DFT results

Calculations on rhombohedral CsSbTe2 (#166) with r2SCAN+rVV10 yield a magnetic moment per formula unit of 0.00 μB.

Calculations on In2Nb5N6 (P-6m2) with r2SCAN meta-GGA yield a magnetic moment of 0.00 μB per formula unit.

With DFT (PBEsol), we obtain for monoclinic CoCuLi4O4 (#10) (remark: another spin order may be lower) a magnetic moment of 1.13 μB/formula unit.

Calculations on rhombohedral Pd6Ba2Si (#166) with r2SCAN meta-GGA yield a total spin moment per formula unit of 0.00 μB.

Calculations on orthorhombic FeTlO3 (#62) with r2SCAN+U yield a magnetic moment of 0.00 μB/formula unit.

Calculations on orthorhombic Sn2RbIF4 (#38) with HSE06 hybrid DFT yield a total magnetic moment of 0.00 μB per formula unit.

Calculations on monoclinic Al4In4Se3S5 (#9) with r2SCAN meta-GGA yield a total magnetic moment of 0.00 μB/formula unit.

Calculations on orthorhombic PtSi (#19) with r2SCAN meta-GGA yield a magnetic moment per formula unit of 0.00 μB.

Calculations on trigonal Fe5Ge2Te2 (#164) with r2SCAN meta-GGA (remark: the magnetic order is undecided) yield a total spin moment per formula unit of 11.40 μB.

Calculations on Fe3Pt2Ni3 (P4mm) with r2SCAN meta-GGA (remark: another spin order may be lower) yield a net moment per formula unit of 11.73 μB.

Calculations on Ba2LaRuO6 (R-3) with DFT (PBEsol) (remark: other calculations of this phase find no net moment) yield a net magnetic moment of 3.0 μB/formula unit.

With DFT (PBEsol), we obtain for orthorhombic AlBeLuO4 (#62) a magnetic moment of 0.00 μB/formula unit.

With MVS, we obtain for cubic Co4IrTa (#216) a net moment of 7.46 μB/formula unit.

Calculations on trigonal BiCo5Ti (#143) with r2SCAN meta-GGA (remark: the magnetic order is undecided) yield a net moment of 7.4 μB/formula unit.

With DFT-LDA, we obtain for MnCdTe2 (R3m) (remark: not the ground state) a total magnetic moment of 5.0 μB per formula unit.

With r2SCAN+U, we obtain for triclinic Ni5Li3OF11 (#1) a total magnetic moment of 2.0 μB per formula unit.

Calculations on hexagonal Al5O8 (#186) with r2SCAN meta-GGA yield a total spin moment of 1.00 μB/formula unit.

Calculations on RuCrO4 (Cmmm) with mBEEF (remark: doubtful) yield a total spin moment per formula unit of 0.22 μB.

Calculations on triclinic V3Ti3Li4Sb2O16 (#1) with r2SCAN+U yield a total magnetization per formula unit of 0.00 μ_B.

With r2SCAN+rVV10, we obtain for Cs2NaErCl6 (Fm-3m) (remark: 4f moments left out) a total magnetic moment of 0.00 μB per formula unit.

Calculations on tetragonal Ti9S2 (#141) with r2SCAN meta-GGA yield a net moment per formula unit of 0.50 μB.

With rVV10, we obtain for orthorhombic Ni2PtPd3Co2 (#38) (remark: another spin order may be lower) a net moment per formula unit of 6.48 μB.

Calculations on rhombohedral InTe (#160) with r2SCAN+rVV10 yield a total magnetic moment of 0.00 μB per formula unit.

Calculations on tetragonal Hg2Rh (#123) with r2SCAN meta-GGA yield a magnetic moment of 0.00 μB per formula unit.